First-principles data

tetragonal BiInNb<sub>3</sub> (P4/nmm) by r²SCAN -> magnetic moment per formula unit 0.00 μB
triclinic HfMn<sub>7</sub>Na<sub>32</sub>O<sub>32</sub> (P1) by r2SCANh -> magnetic moment per formula unit 21.00 μB
BaAg3Cd2 (P6/mmm) by r²SCAN -> magnetic moment per formula unit 0.00 μB
LaPtAl4 (Cmcm) by r2SCAN+rVV10 -> magnetic moment per formula unit 0.00 μB
Li4ZnMnO6 (C2) by r2SCAN+U -> magnetic moment per formula unit 0.00 μB
Ti6TaRh5 (P4/mmm) by r²SCAN -> magnetic moment per formula unit 0.00 μB
Na4Mg2CrSiO8 (P1) by r2SCAN+U (remark: the magnetic order is undecided) -> magnetic moment per formula unit 2.00 μB
Nd6ErTe8 (Fm-3m) by r2SCAN+rVV10 (remark: 4f moments left out) -> magnetic moment per formula unit 0.00 μB